With PBE, we obtain for calcite calcium carbonate (R-3c) (at 20 GPa) a harmonic average of the effective mass of holes over crystal directions of 2.277 m_e.
Calculations on F4KMo (P21) with r²SCAN yield a max. AM spin splitting of 0.05 eV and an energy by which the lowest altermagnetic ordering is favored over its best non-AM competitor of 0.0 meV per magnetic atom.
Calculations on L11 CuPt (R-3m) with PBE yield a density of states within about 0.2 eV of the Fermi energy of 0.428 states/eV per atom and a Fermi-surface average of vF of 7.389 10⁵ m/s.
Calculations on Br5K3NNa3O2 (Cm) with r²SCAN yield a volume of 27 Å^3/atom.
With HSE06@PBE, we obtain for zinc-blende indium monophosphide (F-43m) (+1.5% biaxial strain in the (111) plane) a theoretical bandgap energy of 1.1 eV. In the lab, unstrained InP (zincblende, F-43m) shows a band gap of 1.34 eV (300 K).
Calculations on Li2Sb (P-62m) with PBE yield a ρ of 3.81 g/cm3, a signed distance to the hull of all other phases (positive above) of -13 meV/atom, an atomization energy per atom of 2.55 eV per atom and a D(EF) of 0.28 per eV per atom. When Li2Sb (Mg2Ga type, P-62c) is measured, the density is 3.79 g/cm³ (directly measured density).
With PET-OMAD-S (machine-learned potential), we obtain for ordered Cd0.5Hg0.5Te (R3m) (remark: without LO-TO splitting) a highest Γ-point phonon frequency of 143 cm-1.
Calculations on Cs4O12Pu3 (C2/m) with r²SCAN yield a ρ of 6.22 g/cm3, a signed distance to the hull of all other phases (positive above) of 35 meV/atom and an atomization energy per atom of 4.84 eV per atom.
With r2SCAN+U+rVV10, we obtain for BCr2F9 (P4132) a ρ of 3.19 g/cm3 and a signed distance to the hull of all other phases (positive above) of 92 meV/atom.
With PET-MAD-S 1.6 (machine-learned potential), we obtain for hexagonal niobium diboride (+2% uniaxial strain along [11-20]) a strain energy of 4.029 meV/atom and a uniaxial stress σ (positive in tension) of 6.912 GPa.
Calculations on Mg2PuSi2 (I4/mmm) with PBE yield a ρ of 5.70 g/cm3, a signed distance to the hull of all other phases (positive above) of 48 meV/atom, an atomization energy per atom of 3.35 eV per atom and a D(EF) of 1.68 per eV per atom.
With PET-OMAD-S (machine-learned potential), we obtain for B20 iron monosilicide (at 16 GPa) a volume of 10 Å^3/atom.
Calculations on CsGaSe2-mC16 with HSE06 yield a theoretical bandgap energy of 3.5 eV.
Calculations on LaNi2Sb2 (P4/nmm) with PBEsol yield an E_f of -0.7 eV per atom.
With r²SCAN, we obtain for wolframite-type NaO8ScW2 a ρ of 6.45 g/cm3 and an atomization energy per atom of 6.32 eV per atom. Measurements on it find a density of 6.34 g/cm³ (single crystal).
With r²SCAN, we obtain for DyGa2Pd (Cmcm) (remark: 4f moments left out) a net magnetization of 0.0 μB/atom.
Calculations on copper monochloride (F-43m) (on the lattice of CuBr) with r²SCAN yield an avg. NN distance rNN of 2.449 angstrom and an avg. NN distance at the Cl site (4 neighbors) of 2.449 angstrom.
Calculations on Ag2Br6Zr (P-31m) with r2SCAN+rVV10 yield a theoretical bandgap energy of 2.0 eV.
With r2SCAN with independent particles and r2SCAN's gap, at 2000 nm, we obtain for KNaPdTe2 (Cmc21) (gap: own, wavelength: 2000, thickness: 500) a refractive index at 2000 nm of 3.02 and a birefringence at a wavelength of 2000 nm of 1.105.
With r2SCAN+rVV10 with independent particles and HSE06's gap, we obtain for Cl10PtSc6 (P-1) an electronic contribution to the relative permittivity at the independent-particle level of 7.09, a difference in optical absorption threshold between polarizations of 0.16 eV, a theoretical maximum solar cell efficiency for a film 30 nm thick of 19.8 % and an α(589 nm) of 16.72 per μm.
With r2SCAN, from the optical spectrum, we obtain for BaGa3Sn (I4mm) an intraband plasma frequency of 4.81 eV.
Calculations on cubic SrF2 (Fm-3m) (+1.5% biaxial strain in the (110) plane) with WC yield a strain energy of 2.653 meV/atom and an avg. in-plane stress (+ = tension) of 1.792 GPa.
With PBEsol, we obtain for cassiterite (tin(IV) oxide) (-0.8% biaxial strain in the (001) plane) an average electron effective mass of 0.17 m_e. In experiments on unstrained SnO2 (P42/mnm), the electron mass is 0.3 m_e (density-of-states).
With r²SCAN, we obtain for the ordered Sn0.25Ge0.75(11-20) surface (R3m) (8.5 Å film, hydrogen-capped) a valence band maximum below the vacuum level of 4.6 eV.